{"formula": "YInSi2O7", "sg": "C2", "xc": "PBEsol", "orientationally averaged electronic relative permittivity εr,∞": 3.405, "n∞ (orientational average)": 1.845}
{"formula": "ilmenite-type CaSnO3(01-12)/4H SiC(0001)B interface, fit 2", "xc": "r2SCAN+rVV10 with HSE06 band edges", "valence band offset of the film with respect to the substrate [eV]": -2.67, "conduction band offset of the film with respect to the substrate [eV]": -1.01}
{"formula": "Zn2Co3O8", "sg": "P-1", "xc": "HSE06", "maximum absolute site-projected moment within Co spheres [μ_B]": 1.03, "maximum absolute site-projected moment within O spheres [μ_B]": 0.12}
{"formula": "C2/m Ga2O3(100) on C2/c Ba2ZnO3(001)", "xc": "r2SCAN+rVV10 with HSE06 band edges", "valence band offset of the film with respect to the substrate [eV]": -0.90, "conduction band offset of the film with respect to the substrate [eV]": -1.20}
{"formula": "H-lanthanum orthoborate(110) slab", "xc": "r2SCAN", "E_surf [J m-2]": 0.64}
{"formula": "AgAuNb2S4", "sg": "P-3m1", "xc": "r2SCAN", "electronic density of states N(EF) with SO coupling [per eV per atom]": 0.06}
{"formula": "In2GaP2As(100) slab", "sg": "I-4m2", "case": "4.1 Å thick", "xc": "r2SCAN", "E_surf [J m-2]": 0.55}
{"formula": "ferrous aluminate", "sg": "I41/amd", "case": "for T = 600 K", "xc": "r2SCAN+U", "50% quantile of the κL-weighted phonon frequency distribution [1/cm]": 97, "90% quantile of the κL-weighted phonon frequency distribution [1/cm]": 353}